Calculated properties

Calculations on NiO$_6$TeTl (P4$_2$nm) with r2SCAN+U yield a field gradient Vzz (Te) of 4.90 ×10²¹ V/m² and a field gradient's asymmetry (Te) of 0.62.
Calculations on Zr3TiN4 (R-3m) with DFT-r2SCAN yield a field gradient Vzz (Ti) of 0.20 ×10²¹ V/m², a field gradient's asymmetry (Ti) of 0.00, a quadrupole coupling size (Ti) of 1.19 MHz and a highest NQR line (Ti) of 0.255 MHz.
With DFT-r2SCAN, we obtain for B$_2$MoNb (Pmc2$_1$) a field gradient Vzz (Nb) of -1.57 ×10²¹ V/m², a field gradient's asymmetry (Nb) of 0.50, a quadrupole coupling size (Nb) of 12.2 MHz, a highest NQR line (Nb) of 1.99 MHz, a field gradient Vzz (Mo) of 2.11 ×10²¹ V/m² and a field gradient's asymmetry (Mo) of 0.36.
Calculations on CeIrSb (Pnma) with DFT-r2SCAN yield a field gradient Vzz (Sb) of 6.60 ×10²¹ V/m², a quadrupole coupling size (Sb) of 86.7 MHz and a highest NQR line (Sb) of 25.9 MHz.
Calculations on Mg8PtCu2 (C2/m) with DFT-r2SCAN yield a field gradient Vzz (Cu) of 1.35 ×10²¹ V/m², a field gradient's asymmetry (Cu) of 0.73, a quadrupole coupling size (Cu) of 7.21 MHz and a highest NQR line (Cu) of 3.91 MHz.
With DFT-r2SCAN, we obtain for EuVO4 (I41/amd) a field gradient Vzz (V) of -4.26 ×10²¹ V/m², a field gradient's asymmetry (V) of 0.22, a quadrupole coupling size (V) of 5.36 MHz, a highest NQR line (V) of 1.14 MHz, a field gradient Vzz (O) of 2.01 ×10²¹ V/m² and a field gradient's asymmetry (O) of 0.72.
With DFT-r2SCAN, we obtain for Ag$_2$F$_8$LuNa (I422) a field gradient Vzz (Lu) of 6.85 ×10²¹ V/m², a field gradient's asymmetry (Lu) of 0.00, a quadrupole coupling size (Lu) of 578 MHz, a highest NQR line (Lu) of 124 MHz, a field gradient Vzz (F) of 8.97 ×10²¹ V/m² and a field gradient's asymmetry (F) of 0.29.
Calculations on Ca$_4$ScSe$_5$ (I4/mmm) with r2SCAN+rVV10 yield a field gradient Vzz (Sc) of -1.98 ×10²¹ V/m², a field gradient's asymmetry (Sc) of 0.00, a quadrupole coupling size (Sc) of 10.5 MHz and a highest NQR line (Sc) of 2.25 MHz.
Calculations on Al$_{11}$Ta$_4$Ti$_9$ (Cmmm) with DFT-r2SCAN yield a field gradient Vzz (Ta) of 7.23 ×10²¹ V/m², a field gradient's asymmetry (Ta) of 0.65, a quadrupole coupling size (Ta) of 554 MHz and a highest NQR line (Ta) of 113 MHz.
With r2SCAN+rVV10, we obtain for BBa$_2$Br$_{17}$Zr$_6$ (I4/m) a field gradient Vzz (Ba) of -8.62 ×10²¹ V/m², a field gradient's asymmetry (Ba) of 0.00, a quadrupole coupling size (Ba) of 49.2 MHz, a highest NQR line (Ba) of 24.6 MHz, a field gradient Vzz (B) of 0.046 ×10²¹ V/m² and a field gradient's asymmetry (B) of 0.00.
With DFT-r2SCAN, we obtain for Ba$_3$CaIr$_2$O$_9$ (C2/c) a field gradient Vzz (Ca) of 0.24 ×10²¹ V/m², a field gradient's asymmetry (Ca) of 0.08, a quadrupole coupling size (Ca) of 0.233 MHz and a highest NQR line (Ca) of 0.050 MHz.
With DFT-r2SCAN, we obtain for CaRh2Zn3 (P6/mmm) a field gradient Vzz (Zn) of 7.67 ×10²¹ V/m², a field gradient's asymmetry (Zn) of 0.19, a quadrupole coupling size (Zn) of 22.6 MHz and a highest NQR line (Zn) of 6.74 MHz.